orthorhombic MgZr2N3 (space group Immm), start: r²SCAN; G₀W₀@r²SCAN; quasiparticle renormalization factor Z at E_F from G₀W₀ on top of r²SCAN: 0.71; G0W0/r2SCAN relative band narrowing at E_F: -3 %; G0W0 occupied bandwidth (r2SCAN starting point): 7.71 eV